Simulation summary

crystal, theory, remark, result
I4/mmm Mn2Au(001) on I-42d AgGaTe2(101), r2SCAN+rVV10, -, shortest interfacial contact distance 2.69 Å; interface dipole potential step ΔV -0.78 eV
non-crystalline As17Ge40Se43, r2SCAN+rVV10, a learned potential made the glass, density 4.70 g cm⁻³